crystal; space group; theory; result
CoLa3Pd; P21/c; r²SCAN; "states at the Fermi level per eV per atom of its element (La 5d) 0.82; states at the Fermi level per eV per atom of its element (La 4f) 0.090; states at the Fermi level per eV per atom of its element (Co 3d) 0.47; states at the Fermi level per eV per atom of its element (Pd 4d) 0.12"
NiS3Se4Y8; R-3m; r²SCAN; "states at the Fermi level per eV per atom of its element (Y 4d) 0.51; states at the Fermi level per eV per atom of its element (Ni 3d) 0.10; states at the Fermi level per eV per atom of its element (Se 4p) 0.074; states at the Fermi level per eV per atom of its element (S 3p) 0.040"